Formula; Space group; System; Method; Computed bandgap [eV]
Ti2Si (titanium silicide); P-62m; -; r2SCAN; 0.00
SnSiSSe3; P3m1; on the lattice of SnGeSSe3; sX-LDA; 0.79
GeAs2Te4; R-3m; -; HSE06; 0.46
PbGe2O6; P321; -; HSE06; 1.88
NiRh2Te2; Ibam; -; HSE06; 0.00
Be2GeN2; Cmc21; -; r2SCAN; 0.00
intermetallic Ni2Pt8Cu; C2/m; -; r2SCAN; 0.00
ZrOTe; P4/nmm; -; HSE06; 1.38
C14H16Ag2N6O8; P-1; -; evGW@r2SCAN; 6.12
PdIrGeSi; Pmn21; -; PBEsol; 0.00
TaS2I2; P-1; -; r2SCAN+rVV10; 1.57
Mg3Zn4O7 (magnesium zinc oxide); R3m; +2% biaxial strain in the (0001) plane; optB88-vdW; 1.35